With r2SCAN meta-GGA, we obtain for LaMnNiGe2 (space group I-4m2, tetragonal) an unscreened free-carrier plasma energy ħω_p of 3.72 eV, an unscreened plasma energy (minimum over polarisation directions) of 3.33 eV, a first (lowest) plasmon energy of 14.61 eV, an absorptance averaged over the solar spectrum in the opaque limit of 51 %, a T_vis of a 10 nm film of 26 % and a hyperbolic window width of 0.00 eV. Calculations on Pd6Cu5As (space group Immm, orthorhombic) with r2SCAN meta-GGA yield an unscreened free-carrier plasma energy ħω_p of 4.64 eV, an unscreened plasma energy (minimum over polarisation directions) of 4.15 eV, a −ε_1/ε_2 at 633 nm of 0.44, an absorptance averaged over the solar spectrum in the opaque limit of 36 %, a T_vis of a 10 nm film of 27 % and a hyperbolic window width of 0.00 eV. Calculations on FeCo2 (space group P-3m1, trigonal) with r2SCAN meta-GGA yield an unscreened free-carrier plasma energy ħω_p of 7.45 eV, a first (lowest) plasmon energy of 8.78 eV, a −ε_1/ε_2 at 633 nm of 0.16, an absorptance averaged over the solar spectrum in the opaque limit of 34 %, a T_vis of a 10 nm film of 27 % and a hyperbolic window width of 0.00 eV. With r2SCAN meta-GGA, we obtain for Pd2Au2Sn (space group Imma) an unscreened free-carrier plasma energy ħω_p of 6.05 eV, an unscreened plasma energy (minimum over polarisation directions) of 5.39 eV, a −ε_1/ε_2 at 633 nm of 0.50, an absorptance averaged over the solar spectrum in the opaque limit of 33 %, a T_vis of a 10 nm film of 33 % and a hyperbolic window width of 0.00 eV. Calculations on BaAu4Al8Si (space group P4mm) with r2SCAN meta-GGA yield an unscreened free-carrier plasma energy ħω_p of 4.34 eV, an unscreened plasma energy (minimum over polarisation directions) of 1.99 eV, a first (lowest) plasmon energy of 14.68 eV, an absorptance averaged over the solar spectrum in the opaque limit of 41 %, a T_vis of a 10 nm film of 39 % and a hyperbolic window width of 0.00 eV. Calculations on LaIrPt (space group P-6m2) with r2SCAN meta-GGA yield an unscreened free-carrier plasma energy ħω_p of 1.54 eV, an unscreened plasma energy (minimum over polarisation directions) of 1.49 eV, a first (lowest) plasmon energy of 12.06 eV, an absorptance averaged over the solar spectrum in the opaque limit of 44 %, a T_vis of a 10 nm film of 14 % and a hyperbolic window width of 0.00 eV. With r2SCAN meta-GGA, we obtain for Ag2Zn9Al (space group P4/mmm, tetragonal) an unscreened free-carrier plasma energy ħω_p of 8.46 eV, an unscreened plasma energy (minimum over polarisation directions) of 7.21 eV, a first (lowest) plasmon energy of 11.68 eV, a −ε_1/ε_2 at 633 nm of 2.8, an absorptance averaged over the solar spectrum in the opaque limit of 13 % and a T_vis of a 10 nm film of 22 %. Calculations on Y3Pd2CuAl3 (space group P-62m, hexagonal) with r2SCAN meta-GGA yield an unscreened free-carrier plasma energy ħω_p of 4.02 eV, an unscreened plasma energy (minimum over polarisation directions) of 3.62 eV, a first (lowest) plasmon energy of 13.70 eV, a −ε_1/ε_2 at 633 nm of 0.15, an absorptance averaged over the solar spectrum in the opaque limit of 41 % and a T_vis of a 10 nm film of 26 %. Calculations on Nb5Mo4Ir (space group P4/mmm, tetragonal) with r2SCAN meta-GGA yield an unscreened free-carrier plasma energy ħω_p of 4.97 eV, an unscreened plasma energy (minimum over polarisation directions) of 4.18 eV, a first (lowest) plasmon energy of 11.21 eV, a −ε_1/ε_2 at 633 nm of 0.31, an absorptance averaged over the solar spectrum in the opaque limit of 33 % and a T_vis of a 10 nm film of 17 %. Calculations on Zr4Se5S (space group C2/m, monoclinic) with r2SCAN meta-GGA yield an unscreened free-carrier plasma energy ħω_p of 2.65 eV, an unscreened plasma energy (minimum over polarisation directions) of 0.94 eV, a first (lowest) plasmon energy of 1.00 eV, an optical transparency window width ΔE above the plasmon of 0.00 eV, an absorptance averaged over the solar spectrum in the opaque limit of 54 % and a T_vis of a 10 nm film of 31 %. With r2SCAN+rVV10, we obtain for Nb2PtS6 (space group C2/m, monoclinic) an unscreened free-carrier plasma energy ħω_p of 2.21 eV, an unscreened plasma energy (minimum over polarisation directions) of 0.21 eV, a first (lowest) plasmon energy of 21.95 eV, an absorptance averaged over the solar spectrum in the opaque limit of 66 %, a T_vis of a 10 nm film of 45 % and a hyperbolic window width of 0.63 eV. Calculations on Zr4PS5 (space group C2/m, monoclinic) with r2SCAN meta-GGA yield an unscreened free-carrier plasma energy ħω_p of 3.28 eV, an unscreened plasma energy (minimum over polarisation directions) of 1.88 eV, a first (lowest) plasmon energy of 19.58 eV, an absorptance averaged over the solar spectrum in the opaque limit of 60 %, a T_vis of a 10 nm film of 44 % and a hyperbolic window width of 0.44 eV.